formula	symmetry	system	theory	remark	result	measured
Rb2Al2Sb2O7	P-3m1	T = 300 K	r²SCAN	-	median speed (heat carriers along the worst direction) 1.7 km/s; median lifetime (heat carriers along the worst direction) 7.2 ps	-
LiCuS	P-6m2	-	PET-OMat-S (machine-learned potential)	without LO-TO splitting	highest zone-center phonon frequency 304 cm⁻¹	-
MnPtCu2	I4/mmm	+4.5% strain along [110], no Poisson relaxation	PET-OMat-S (machine-learned potential)	-	lowest optical phonon at the zone centre (negative if imaginary) 124.0 cm⁻¹	-
Sr3ScP3	P2_1/c	S_P, Wyckoff 4e, x = 0.38, y = 0.08, z = 0.66	r2SCAN+rVV10 with HSE06 band edges	further charges may be stable	transition level above valence band (+1/0) 1.99 eV; transition level below conduction band (+1/0) 0.36 eV	-
ScGaAl	Pnma	-	r²SCAN	-	absorption of a small sphere in water (400 to 700 nm) 12 μm²/μm³; absorption of a small sphere in water (700 to 1350 nm) 5.0 μm²/μm³	-
magnesite (magnesium carbonate)	-	-	AM05	-	lattice constant a 4.660 Å; lattice constant c 15.073 Å	a = 4.633, c = 15.016 Å (magnesite)
CaAl2C2	P-3m1	-	DFT-LDA	-	hole mass (harmonic mean over directions) 0.476 m_e	-
GdMnRuPb2	I-4m2	-	GGA-PBEsol	-	density 11.06 g/cm³; mean distance to the nearest neighbour 2.793 Å; lattice constant a 4.165 Å; lattice constant c 12.59 Å; mean distance from the Pb site to its 5 nearest neighbours 2.726 Å	-
SrAl4O7	C2/c	Al vacancy, site 8f at 0.12 0.44 0.77, in the growth that favours it most	r2SCAN with HSE06 band edges	-	formation energy with Fermi level at valence band top (charge +2) 5.05 eV; formation energy with Fermi level at valence band top (charge +1) 5.31 eV; formation energy with Fermi level at valence band top (charge 0) 5.99 eV; formation energy with Fermi level at valence band top (charge -1) 7.37 eV; formation energy with Fermi level at valence band top (charge -2) 9.00 eV; formation energy with Fermi level at valence band top (charge -3) 12.31 eV	-
Er3Si5/CdS(000-1) Schottky junction	-	-	r²SCAN	-	interface energy -1.44 J/m²	-
CaMg3SiN4	I41/a	O on N's site, site 16f at 0.09 0.42 0.18	r2SCAN with HSE06 band edges	-	transition level above valence band (+1/0) 3.37 eV; transition level below conduction band (+1/0) 0.34 eV; transition level above valence band (0/-1) 3.62 eV; transition level below conduction band (0/-1) 0.08 eV	-
Cs2Rb2OI2	I4/mmm	-	r2SCAN+rVV10 shifted to the HSE06 gap	-	refractive index at 589 nm (across c) 1.74; refractive index at 589 nm (along c) 1.84	-